{"formula": "EuBe2P2 (europium beryllium phosphide)", "sg": "P-3m1", "xc": "r²SCAN", "electric field gradient asymmetry η at the phosphorus nucleus": 0.00}
{"formula": "Hf2Pt9In", "sg": "P4/mmm", "xc": "r²SCAN", "electric field gradient asymmetry η at the hafnium nucleus": 0.00, "Vzz at the In nucleus [×10²¹ V/m²]": 2.22, "electric field gradient asymmetry η at the indium nucleus": 0.00}